Computed values

According to r²SCAN+rVV10, cubic Sc2O3(100) grown on tetragonal SnO2(100) has an interfacial work of separation of 1.34 J/m2, a shortest distance across the interface of 1.93 Å and an interface dipole potential of -0.496 eV.

At the r²SCAN+rVV10 level, Na2NdPmTe4 in P2/m shows a closest Pm–Te contact distance of 3.16 Å, a closest Nd–Te contact distance of 3.17 Å and a closest Na–Te contact distance of 3.22 Å.

According to r²SCAN+D3(BJ)-ATM, sodium yttrium bismuth oxide (Na2YBiO4) in P2/m, monoclinic (at 7.5 gigapascals) has an average volume per atom of 13.2 Å^3/atom.

At the r2SCAN meta-GGA level, Hf4CO in I41md shows an absorption cross section per unit volume of a small sphere in water from 400 to 700 nm of 17 μm²/μm³ and an absorption cross section per unit volume of a small sphere in water from 700 to 1350 nm of 7.1 μm²/μm³.

At the HSE06 hybrid DFT level, Ba at the Hf position (BaHf) in monoclinic hafnia in P21/c, monoclinic (remark: the host may rearrange around Ba_Hf(+1); a lower state of Ba_Hf(+1) may be missing; the host may rearrange around Ba_Hf(0)) shows a (+1/0) defect level above the top of the valence band of 0.71 eV and a (+1/0) defect level below the bottom of the conduction band of 4.97 eV.

At the r2SCAN meta-GGA level, the La-Zn-In compound La2Zn3In2 in C2/m, monoclinic shows an average Bader charge of La of 1.33 e, an average Bader charge of Zn of -0.47 e and an average Bader charge of In of -0.63 e.

At the r²SCAN+rVV10 level, bromine monofluoride in P212121, orthorhombic shows a conduction-band effective mass of 3.60 m_e.

At the the study of a defect (r²SCAN, along one configuration coordinate) level, Mn at the Fe position (MnFe) in orthorhombic iron ditelluride shows a room-temperature spectral width of the acceptor emission of 0.17 eV.

At the r2SCAN meta-GGA level, LaSbO3 in R3m, rhombohedral shows an in-plane (ab) electron effective mass of 0.87 m_e and an electron effective mass along c of 0.70 m_e.

According to r²SCAN with HSE06 band edges, a vacancy on the Ca sublattice (VCa) in petedunnite (CaZnSi2O6) in C2/c, monoclinic (at the chemical potential limit most favorable to the defect) (remark: further charges may be stable) has a defect formation enthalpy with the Fermi energy at midgap of 0.58 eV.

At the r2SCAN meta-GGA level, Mn4Co8Ga3Si in R-3m shows an average Bader volume of Mn of 10.0 Å3, an average Bader volume of Co of 11.8 Å3, an average Bader volume of Ga of 11.5 Å3 and an average Bader volume of Si of 11.7 Å3.

According to r²SCAN-L, aluminium vanadate in F-43m, cubic (biaxially strained by +2% in the (001) plane, cell otherwise fixed) has a strain energy per atom of 9.404 meV atom⁻¹ and a mean in-plane stress (negative in compression) of 3.993 GPa.

At the r²SCAN+rVV10 level, Cs2AuZnO in P21/m shows an unscreened Drude ħω_p of 2.82 eV, a lowest principal unscreened plasma frequency of 0.15 eV, an energy of the lowest-lying plasmon of 2.13 eV, an onset of interband transitions of 1.20 eV, an extent of the optically clear region above the plasmon energy of 0.03 eV and a solar absorptance αs (opaque) of 65 %.

According to r2SCAN meta-GGA, barium calcium gallium oxide (BaCaGa4O8) in Imm2, orthorhombic (at T = 300 K) has a κL,a of 2.6 W m⁻¹ K⁻¹, a lattice thermal conductivity along the b axis of 2.6 W m⁻¹ K⁻¹ and a lattice part of the thermal conductivity along c of 2.8 W m⁻¹ K⁻¹.

At the r²SCAN+rVV10 level, cesium niobium selenide (Cs3NbSe4) in Pnma, orthorhombic shows an upper limit of the phonon spectrum of 338 cm-1, a maximum longitudinal phonon frequency at the Gamma point of 338 cm-1, a mean phonon frequency of 109 cm-1, a θD (from mean phonon frequency) of 208 K, a widest gap in the phonon density of states of 133 cm-1 and a zero-point energy of 20.2 meV atom⁻¹.

At the rVV10 level, TaNb2S2Se4 in P3m1, trigonal shows a K0 of 44 GPa.

At the r2SCAN meta-GGA level, the Nb-Fe-Pt compound NbFe2Pt in P4/mmm, tetragonal shows a N(EF) of 0.48 per eV per atom.

At the r²SCAN+U level, Be3Mn4Ge3O12Se in P-43n, cubic shows a theoretical energy band gap of 3.06 eV.

At the r2SCAN meta-GGA level, a (11-20)-oriented surface of calcium zirconium phosphide (CaZrP2) in R3m, rhombohedral (film thickness 3.8 Å) shows a conduction band minimum below the vacuum level of 3.64 eV.

According to r2SCAN meta-GGA, ZrTi7Ni5 in Imm2 has a closest Ti–Ni contact distance of 2.46 Å, a minimum Ti–Ti interatomic distance of 2.65 Å and a closest Zr–Ti contact distance of 2.99 Å.

According to r2SCAN meta-GGA, Mg2TeO5 in C2/c, monoclinic has an effective mass of holes in the b direction of 2.3 m_e, a valence-band hole effective mass at an angle of 3° to c of 3.0 m_e and a hole effective mass at 3 degrees from the direction perpendicular to the bc plane of 37 m_e.

According to r²SCAN+rVV10, NaYZnSe3 in P21/m has a closest Zn–Se contact distance of 2.41 Å, a closest Y–Se contact distance of 2.83 Å and a closest Na–Se contact distance of 2.95 Å.

At the r2SCAN meta-GGA level, the Ag-In-Al compound Ag9InAl2 in P4/mmm, tetragonal shows a Drude plasma energy ħΩ_p of 7.84 eV, a square root of the mean-square Fermi velocity of 12.0 ×10⁵ m/s, a resistivity–mean free path product (ρλ) of 9.97 ×10⁻¹⁶ Ω m², a smallest intraband plasma frequency of 7.69 eV, a largest principal value of ωp of 7.91 eV and a product of resistivity and electron mean free path along the most favourable axis of 9.84 ×10⁻¹⁶ Ω m².

According to r²SCAN+rVV10 with HSE06 band edges, O at the N position (ON) in C6H5Cu2N5 in P21/c, monoclinic (defect on 4e at 0.29, 0.06, 0.78, at the chemical potentials of the phases the host would decompose to) (remark: further charges may be stable) has a defect formation enthalpy with the Fermi energy at midgap of 1.43 eV.

According to r2SCAN meta-GGA, iron rhodium arsenide (Fe3RhAs8) in P2/m, monoclinic has an electric field gradient Vzz at Rh of 7.86 ×10²¹ V/m² and a η of the EFG at Rh of 0.85.

At the r2SCAN meta-GGA level, a (20-1)-oriented surface of hafnium zirconium carbide (Hf2Zr2C3) in C2/m, monoclinic (outermost layer Zr, subsurface C) shows a mean of the two principal surface stresses (tension positive) of -0.2 N/m.

According to r²SCAN with spin–orbit coupling, tantalum nickel telluride (TaNiTe5) in Cmcm, orthorhombic (remark: The undoped crystal's own electrons and holes change the coefficient by 10 μV/K or more up to 10²¹ per cm³ at 300 K, up to 10²¹ at 600 K and up to 10²¹ at 900 K, and the second set's often at heavier doping and lower temperature too. Those values, of which some even have their sign reversed, hang on the overlap, and on giving electrons and holes the same relaxation time. r2SCAN can close a real gap. HSE06 gives these bands no gap) has a ratio of electrical conductivity to relaxation time at 300 K without doping of 140 ×10¹⁸ per Ω m s, a ratio of electrical conductivity to relaxation time at 600 K without doping of 140 ×10¹⁸ per Ω m s and a ratio of electrical conductivity to relaxation time at 900 K without doping of 140 ×10¹⁸ per Ω m s.

According to HSE06 hybrid DFT, C18H16N2O2 in P-1 has a theoretical energy band gap of 2.98 eV.

At the r2SCAN meta-GGA level, Mg17GaAl11 in Cm shows an electric field gradient Vzz at Ga of -0.88 ×10²¹ V/m², a η of the EFG at Ga of 0.18, an abs(CQ) for Ga of 3.65 MHz and a highest zero-field quadrupole resonance frequency of the Ga nuclei of 1.84 MHz.

At the r²SCAN+D3(BJ) level, a two-dimensional structure of CuAsO2 in P-1, triclinic (thickness of 2 layers) shows an energy of cleavage of 0.44 J/m2.

At the r2SCAN meta-GGA level, TbInSiO5 in P212121, orthorhombic shows an average volume per atom of 13.1 Å^3/atom.

According to r2SCAN meta-GGA, lithium gold germanide (Li5Au5Ge2) in R-3m, rhombohedral has a 450 nm reflectance of 46 %, a 550 nm reflectance of 51 %, a 633 nm reflectance of 60 % and a 650 nm reflectance of 60 %.